First-principles data

| compound | symmetry | method | remark | result |
|---|---|---|---|---|
| BaGa2O3S | Imm2 | r²SCAN | - | magnetic moment per formula unit 0.00 μB |
| Ti2Si | P6222 | r²SCAN | - | net moment per formula unit 0.01 μB |
| Mn2HfZr2S8 | C2/m | OFR2 | another spin order may be lower | total magnetic moment 9.89 μB/formula unit |
| RbK2OsO4 | I-4m2 | r²SCAN+rVV10 | other calculations of this phase find no net moment | magnetic moment 1.00 μB per formula unit |
| AgFe2F7 | C2/c | r²SCAN | - | magnetic moment 0.00 μB per formula unit |
| IrCo4Pt | P-3m1 | GAM | another spin order may be lower | magnetic moment per formula unit 8.18 μB |
| MnAg4Au4Cu2 | Cm | r²SCAN | another spin order may be lower | total magnetic moment 4.43 μB/formula unit |
| Ag2FeVS4 | Amm2 | r²SCAN | not the ground state | total spin moment 1.15 μB/formula unit |
| V4ZnGa3 | P-4m2 | GGA-PBEsol | - | M_tot per f.u. 0.00 μB |
| Ir3Fe3Ni | Cmcm | r²SCAN | not the ground state | net moment 10.43 μB/formula unit |
| CsCuO | Pnma | r²SCAN+U | - | total spin moment 0.00 μB per formula unit |
| Hf2ZrFe4Ge4 | Immm | r²SCAN | another spin order may be lower | net magnetic moment 8.65 μB per formula unit |
| Mg2MnCl6 | C2/m | r²SCAN+rVV10 | another spin order may be lower | net magnetic moment 5.00 μB per formula unit |
| silver(I) oxide | R-3m | GGA-PBE | - | total magnetic moment 0.42 μB per formula unit |
| Pt2CuGa4 | P4/mmm | r²SCAN | - | M_tot per f.u. 0.00 μB |
| YBi3(AsO4)4 | P1 | r²SCAN | - | magnetic moment 0.00 μB/formula unit |